With r2SCAN+U, we obtain for trigonal MnBi2Ba3O9 in #164 a largest spin moment within a sphere of 3.26 μB.

With r2SCAN with spin–orbit coupling, we obtain for hexagonal Ga2MnTi6 in #189 a magnetic anisotropy constant of 0.0090 MJ/m³ and a magnetic anisotropy energy of 0.0081 meV per magnetic atom.

With r²SCAN, we obtain for monoclinic Ag4Pt2Ba3 in #12 a states at the Fermi level per eV per atom of its element (Ba 5d) of 0.38, a states at the Fermi level per eV per atom of its element (Pt 5d) of 0.18 and a states at the Fermi level per eV per atom of its element (Ag 4d) of 0.035.

Calculations on orthorhombic NpCuTlTe3 in #63 with HSE yield a calculated band gap of 1.1 eV.

Calculations on the (100) face of rutile MnF2 (top layer F, then Mn) with r2SCAN+U yield a moment within spheres of topmost atoms (Mn) of 4.14 μB.

Calculations on Ni4IrCu in C2/m with r²SCAN yield a plasma frequency of 4.36 eV, a rms Fermi velocity of 2.75 ×10⁵ m/s, a resistivity times mean free path of 9.24 ×10⁻¹⁶ Ω m², a lowest plasma frequency of 3.88 eV, a highest plasma frequency of 4.58 eV and a resistivity times mean free path along best axis of 8.34 ×10⁻¹⁶ Ω m².

With r²SCAN, we obtain for CaAu4ZnIn2 in R-3m a states at Fermi level with spin-orbit coupling of 0.30 per eV per atom.

With r2SCAN+rVV10 shifted to the HSE06 gap, we obtain for monoclinic Ag3RbTe2 in #12 a refractive index at 589 nm (along b) of 2.97, a refractive index at 589 nm (nearly perpendicular to the bc plane) of 3.09 and a refractive index at 589 nm (at 9° from c) of 3.50.

With r²SCAN, we obtain for orthorhombic Sn2GaIn2Zn in #72 an interband ε2 (3 eV) of 11 and an interband ε2 (5 eV) of 2.0.

With revPBE, we obtain for orthorhombic GaCd2AgS4 in #31 a formation energy of -0.6 eV per atom.

With r²SCAN, we obtain for orthorhombic Zn3AuTi2 in #69 a states at the Fermi level per eV per atom of its element (Ti 3d) of 0.97, a states at the Fermi level per eV per atom of its element (Au 5d) of 0.081 and a states at the Fermi level per eV per atom of its element (Zn 3d) of 0.012.

With r²SCAN, we obtain for monoclinic RhWNb4 in #10 a permittivity at 633 nm (ε1) of -13 and a permittivity at 633 nm (ε2) of 31.

With r2SCAN+rVV10, we obtain for trigonal GeO2 (10-10) on a rhombohedral MoS2 (0001) substrate a shortest distance across of 2.54 Å.

Calculations on C14H13F3O5 in P-1 with r2SCAN+rVV10 yield an electrons per atom (filled shells, F 2p) of 5.2 and a band centre from the valence band top (filled shells, F 2p) of -6.52 eV.

Calculations on GaAtCl in C2/m with r2SCAN shifted to the HSE06 gap with spin–orbit coupling yield a calculated onset above band gap of 0.00 eV, an onset of direct absorption at 10 per μm of 2.69 eV, a direct absorption at 589 nm of 0.00 per μm and an efficiency of an ideal solar cell 0.5 μm thick by direct absorption of 19.4 %.

Calculations on triclinic C7H8O2Te in #2 with rVV10 yield a volume of 11 Å³ per atom.

With r²SCAN, we obtain for monoclinic CdAgKSe2 in #13 a hole mass (harmonic mean over directions) of 0.878 m_e.

With r²SCAN, we obtain for Na2ZnCl4 in Pnma a formation energy of -1.8 eV per atom.

With r2SCAN+rVV10, we obtain for cubic C (100) on a rhombohedral Ba2NF (10-14) substrate a shortest distance across of 1.27 Å.

Calculations on orthorhombic AlMg2NaF8 in #65 with HSE yield a calculated least direct gap of 9.28 eV and a calculated band gap with spin-orbit coupling of 9.28 eV.

Calculations on monoclinic VCa3O4 in #13 with HSE06+BSE yield a binding energy of the lowest direct exciton of 2.368 eV.

Calculations on trigonal ordered Rb0.5Na0.5ZnP in #164 with r²SCAN yield a quadrupole coupling size (Na) of 0.398 MHz, a highest NQR line (Na) of 0.199 MHz, a field gradient Vzz (Zn) of 14.2 ×10²¹ V/m², a field gradient's asymmetry (Zn) of 0.00, a quadrupole coupling size (Zn) of 41.9 MHz and a highest NQR line (Zn) of 12.6 MHz.

With r²SCAN, we obtain for zincblende MgTe a Frohlich binding (hole) of 44 meV and a Frohlich binding (electron) of 19 meV.

Calculations on the (S_O–S_O) defect complex in monoclinic HfO2 in #14 with HSE (remark: the host may rearrange around S_O–S_O(+8); S_O–S_O(+8) may not be converged; a level of S_O–S_O may be missing; shallow levels aren't counted) yield a highest stable charge of 8 e.